Q: What does r2SCAN+rVV10 give for RbOH·2H2O [Pmc2_1, no. 26]?
A: The cell volume V (18 atoms) is 187.4 Å³.

Task: estimate the GGA-PBEsol result for Au2EuGe2 [I4/mmm, no. 139].
Answer: cell volume V (10 atoms) 201.9 Å³

Q: What does SCAN+rVV10 give for W2ZrS5Se [Cm, no. 8]?
A: The cell volume V is 365.2 Å³ and the number of formula units Z is 2.

Task: estimate the PET-MAD-S 1.6+D3(BJ) (machine-learned potential) result for MgZnAsF [P-6m2].
Answer: cell volume V (4 atoms) 73.36 Å³